Computed values

1. orthorhombic Zn₂GaO₂N (Cmc2₁): HSE06 calculated Eg (direct) 2.36 eV, density ρ 5.81 g/cm^3, energy relative to the most stable decomposition products 5 meV/atom
2. Mn2GeO4 (Pnma): r²SCAN+U energy above the convex hull 0.0 meV/atom, density ρ 4.78 g/cm^3; vs lab value: density = 4.79 g/cm³ (α, olivine type, X-ray density)